Calculated properties

At the HSE06+D3(BJ) level, monoclinic C$_{6}$H$_{4}$BCl$_{3}$N$_{2}$Te (C2/m) shows a volume of 14.6 Å³/atom.
At the DFT (r2SCAN) level, orthorhombic NdNiGe$_{3}$ (Cmmm) shows a volume of 18.7 Å³/atom.
At the rev-vdW-DF2 level, hexagonal Bi$_{2}$Si$_{3}$S$_{9}$ (P6$_{3}$/m) shows a volume of 26.0 Å³/atom.
According to DFT (PBEsol), monoclinic Ca$_{3}$CoC$_{4}$ (C2/m) (under biaxial strain of +1% in the (100) plane) has a volume of 15.0 Å³/atom.